Task: estimate the r2SCAN+D4 result for SbSeBr (P2$_1$/m).
Answer: unit cell volume (6 atoms) 186.7 Å³

Q: What does PBE+D3(BJ) give for boehmite (HAlO$_2$) (Cmc2$_1$)?
A: The unit-cell volume is 127.5 Å³, the number of formula units Z is 4 and the volume per atom is 7.966 Å³.

Q: What does PET-OMAD-S (machine-learned potential) give for Na2Sb2SeS3 (C2/m)?
A: The unit cell volume is 741.8 Å³ and the number of formula units Z is 4.

Task: estimate the DFT-PBEsol result for PuCl$_3$ (P6$_3$/mmc).
Answer: cell volume (Z = 2) 175.7 Å³

Q: What does DFT-r2SCAN give for Mg$_2$TaN$_3$ (P3$_1$)?
A: The cell volume V (18 atoms) is 187.2 Å³.

Task: estimate the DFT-PBEsol result for LaInGaSn (Pmmm).
Answer: unit cell volume (Z = 1) 98.32 Å³

Task: estimate the DFT-PBEsol result for Sc$_2$InGaO$_6$ (R3).
Answer: volume of the unit cell (hexagonal axes) 341.5 Å³, number of atoms in the cell 30 and volume per atom 11.38 Å³

Q: What does AM05 give for RhSb$_3$ (Im-3)?
A: The unit-cell volume is 789.1 Å³ and the number of formula units Z is 8.

Task: estimate the DFT (LDA) result for SrBiNO$_2$ (I4/mcm).
Answer: cell volume (20 atoms) 295.3 Å³

Q: What does CHGNet 0.3.0 (machine-learned potential) give for NiAs-type VP?
A: The unit cell volume is 53.05 Å³, the number of formula units Z is 2 and the volume per atom is 13.26 Å³.

Q: What does HISS give for TaNb$_3$Cr$_3$ (P6mm)?
A: The unit cell volume is 106.0 Å³, the number of formula units Z is 1 and the volume per atom is 15.14 Å³.

Q: What does DFT-r2SCAN give for Cu2MgO3 (Pmmn)?
A: The volume of the conventional unit cell is 119.5 Å³ and the number of formula units Z is 2.

Q: What does r2SCAN+rVV10 give for MnGeP$_2$ (I-42d)?
A: The cell volume V (Z = 4) is 325.8 Å³ and the volume per atom is 20.36 Å³.

Task: estimate the r2SCAN+SOC result for CsCl-type VRu.
Answer: cell volume (2 atoms) 26.63 Å³ and volume per atom 13.31 Å³

Task: estimate the DFT-PBE result for GeSiC2 (P3m1).
Answer: conventional cell volume 45.56 Å³, number of formula units Z 1 and volume per atom 11.39 Å³

Q: What does DFT-PBE give for Al$_4$PAs$_3$ (Amm2)?
A: The cell volume (16 atoms) is 365.6 Å³ and the volume per atom is 22.85 Å³.

Q: What does DFT-r2SCAN give for Ba$_2$AcN$_2$I (Pc)?
A: The unit cell volume (Z = 2) is 334.8 Å³.

Task: estimate the r2SCAN+U result for Sr$_5$Mn$_3$O$_8$ (F222).
Answer: cell volume (64 atoms) 947.2 Å³

Task: estimate the DFT-PBEsol result for RbIO$_2$F$_2$ (Pca2$_1$).
Answer: cell volume V (24 atoms) 446.9 Å³

Q: What does DFT-r2SCAN give for Cs$_2$MnRhH$_6$ (P-3m1)?
A: The unit cell volume (Z = 1) is 181.7 Å³ and the volume per atom is 18.17 Å³.

Task: estimate the DFT-PBE result for In$_2$AlN$_3$ (P-3m1).
Answer: conventional cell volume (6 atoms) 68.97 Å³

Task: estimate the DFT-PBE result for RbLuS$_2$ (R-3m).
Answer: unit cell volume (hexagonal axes) 319.4 Å³, number of formula units Z 3 and volume per atom 26.62 Å³

Task: estimate the optB88-vdW result for RhSn (P6$_3$/mmc).
Answer: unit cell volume (Z = 2) 80.07 Å³ and volume per atom 20.02 Å³

Task: estimate the DFT-PBEsol result for LaCo$_2$B$_2$ (I4/mmm).
Answer: unit-cell volume 128.3 Å³ and number of atoms in the cell 10

Task: estimate the r2SCAN+rVV10 result for Ge$_2$SbTe$_4$ (R-3m).
Answer: unit-cell volume (hexagonal axes, 21 atoms) 616.6 Å³ and volume per atom 29.36 Å³

Task: estimate the DFT-r2SCAN result for FrPbBi (Imm2).
Answer: volume of the unit cell (12 atoms) 550.5 Å³

Q: What does PET-OMAD-S (machine-learned potential) give for SnGePb$_3$Si$_3$ (Cm)?
A: The cell volume V is 466.4 Å³, the number of atoms in the cell is 16 and the volume per atom is 29.15 Å³.

Task: estimate the PET-OMAD-S (machine-learned potential) result for Al$_5$BN$_6$ (P3m1).
Answer: volume of the conventional unit cell (Z = 1) 117.0 Å³

Task: estimate the mBEEF result for HfZr$_3$Cu$_2$ (P4mm).
Answer: unit cell volume (6 atoms) 113.0 Å³ and volume per atom 18.83 Å³

Task: estimate the PET-OMat-S (machine-learned potential) result for Eu6FeCoC8 (P-1).
Answer: volume of the conventional unit cell 263.6 Å³ and number of atoms in the cell 16

Q: What does MACE-MPA-0 (machine-learned potential) give for SrCaHfAlO$_6$ (F-43m)?
A: The unit cell volume (40 atoms) is 495.4 Å³.

Q: What does DFT-PBE give for TiMo (Cmmm)?
A: The volume of the unit cell (Z = 2) is 63.84 Å³.